formula  space group  method  result
PdBa2Ge  R3m, No. 160  PET-MAD-S 1.6 (machine-learned potential)  cell volume V (hexagonal axes) 471.5 Å³; number of atoms in the cell 12
AlRuFeNb  F-43m, No. 216  DFT (r2SCAN)  volume of the conventional unit cell 219.5 Å³; number of atoms in the cell 16
Zn2Pt2La  I4/mmm, No. 139  DFT-PBEsol  unit cell volume 189.1 Å³; number of atoms in the cell 10; volume per atom 18.91 Å³
NiLa3  Pnma, No. 62  revTPSS  unit cell volume (Z = 4) 463.5 Å³